Calculated properties

Ce1 Cs1 Cu1 S3 [Cmcm], at 600 K by r2SCAN+rVV10 => median group velocity of heat-carrying phonons along the direction of lowest thermal conductivity 1.4 km/s, median τ of heat-carrying phonons along the direction of lowest κ 8.0 ps